According to r2SCAN+rVV10 shifted to the HSE06 gap, Tl<sub>2</sub>NpGeS<sub>4</sub> (P2/m) has a real part of the refractive index for E ∥ b at 589 nm of 3.41, a n (λ = 589 nm, E nearly ⊥ ab) of 3.41 and a refractive index for 589 nm light polarised at an angle of 6° to the a-axis of 3.47.
According to r2SCAN+rVV10 shifted to the HSE06 gap, monoclinic UHg3Ag2S6 (#12) has a real part of the refractive index for E ∥ b at 589 nm of 3.04, a refractive index for 589 nm light polarised at an angle of 51° to the a-axis of 3.22 and a refractive index (589 nm, 39° from c) of 3.94.